Within HSE06 hybrid DFT, orthorhombic K3WN3 (space group Cmcm, no. 63) is found to have a calculated band gap of 2.5 eV.
Within r2SCAN meta-GGA, orthorhombic Ca2Ga3Al (space group Fmmm, no. 69) is found to have a wavelength (dip in reflectance) of 480 nm and a reflectance (dip in reflectance) of 34 %.
ZnO2 (space group Pa-3) was studied in r2SCAN meta-GGA, where its quadrupole coupling size (O) equals 17.7 MHz and its highest NQR line (O) equals 5.31 MHz.
monoclinic NaTiO2 (space group C2/m, no. 12) was studied in r2SCAN+U, where its energy above hull equals 0.0 meV/atom and its density equals 3.87 g/cm³.
Within r2SCAN+U shifted to the HSE06 gap, monoclinic CrTaO4 (space group P2/c, no. 13) is found to have a refractive index at long wavelengths of 2.20, an electronic permittivity of 4.84, a refractive index at 589 nm of 2.26, a birefringence at long wavelengths of 0.071, a birefringence at 589 nm of 0.075 and a Abbe number of 29.
hexagonal YCo2Al3 (space group P6/mmm, no. 191) was studied in r2SCAN meta-GGA, where its net moment equals 0.0 μB/atom.
Mg3O2(SeO3) (space group P-1) was studied in r2SCAN+rVV10, where its energy of formation equals -2.2 eV/atom.
tetragonal CaSc2Zn3 (space group P4/mmm, no. 123) was studied in r2SCAN meta-GGA, where its energy of formation equals -0.3 eV/atom.
Within r2SCAN meta-GGA, tetragonal TiTa2O4N2 (space group P4_2/mnm, no. 136) is found to have a shear modulus of 126 GPa and a Young's modulus of 324 GPa.
hexagonal AgCoO2 (space group P6_3/mmc, no. 194) was studied in r2SCAN with HSE06 band edges, where its p type limit above valence band equals -0.61 eV and its n type limit below conduction band equals 0.41 eV.
Tin incorporated on the indium sublattice in hexagonal C3H3InO6 (space group P6_3, no. 173) was studied in r2SCAN+rVV10 with HSE06 band edges, where its transition level above valence band (+1/-1) equals 3.78 eV and its transition level below conduction band (+1/-1) equals 3.02 eV.
ScPd6Ge (space group Amm2) was studied in r2SCAN meta-GGA, where its quadrupole coupling size (Ge) equals 19.2 MHz and its highest NQR line (Ge) equals 3.11 MHz.
Within r2SCAN meta-GGA, TaMoC (space group P4/nmm) is found to have a volume of 13 Å³/atom.
GaAl7P2As6 (space group Pm) (+2% biaxial strain in the (100) plane, other dimensions held) was studied in DFT-LDA, where its mean electron mass equals 0.14 m_e.
Within DFT (PBEsol), WPdNi4 (space group F-43m) is found to have a Poisson's ratio (Hill average) of 0.297, a longitudinal speed of sound in a polycrystal of 5.906 km/s, a transverse speed of sound in a polycrystal of 3.172 km/s and an elastic Debye temperature of 465.0 K.
The (0001) surface of Sr2Zn2Sb2O (space group P63/mmc) (ending in Zn over Sb, from the bulk band edges) was studied in r2SCAN meta-GGA, where its surface ionization energy equals 4.7 eV.
Within r2SCAN with HSE06 band edges, chromium incorporated on the zinc sublattice in tetragonal Hg2CdZnS4 (space group I-42m, no. 121) (remark: further charges may be stable) is found to have an emission width at 300 K (electron capture at charge +2) of 0.36 eV.
Free carriers (electrons) in monoclinic LaAl3O6 (space group C2/c, no. 15) was studied in r2SCAN with spin–orbit coupling, where its Seebeck coefficient at 300 K (doping 1e+18 per cm³) equals -399 μV/K, its Seebeck coefficient at 300 K (doping 1e+19 per cm³) equals -209 μV/K and its Seebeck coefficient at 300 K (doping 1e+20 per cm³) equals -66 μV/K.
Within r2SCAN meta-GGA, MgCuAg2 (space group I-4m2) is found to have an absorption of a small sphere in water (400 to 700 nm) of 29 μm²/μm³ and an absorption of a small sphere in water (700 to 1350 nm) of 0.73 μm²/μm³.
Within r2SCAN meta-GGA, tetragonal YPd8Cu4 (space group I4/mmm, no. 139) is found to have a reflectance (450 nm) of 54 %, a reflectance (550 nm) of 55 %, a reflectance (633 nm) of 58 % and a reflectance (650 nm) of 58 %.
A (100) slab of tetragonal CePdAl3 (space group I4mm, no. 107) (8.5 Å thick film) was studied in MS-PBEl (remark: doubtful: it includes the strain energy of another functional's geometry), where its surface energy equals 1.4 J/m2.
triclinic Y6IrI10 (space group P-1, no. 2) was studied in r2SCAN+rVV10, where its elastic constant (C44) equals 13.5 GPa, its elastic constant (C55) equals 13.2 GPa, its elastic constant (C66) equals 13.2 GPa, its elastic constant (C14) equals 0.4 GPa, its elastic constant (C15) equals 0.1 GPa and its elastic constant (C16) equals -0.7 GPa.
monoclinic Y2HfTiN2O4 (space group C2, no. 5) was studied in r2SCAN meta-GGA, where its hole mass (harmonic mean over directions) equals 1.178 m_e and its highest zone-centre vibration of the computed cell equals 874.6 cm⁻¹.
monoclinic CaUBr6 (space group C2/c, no. 15) was studied in r2SCAN+rVV10, where its site moments (U) equals 1.95 μB.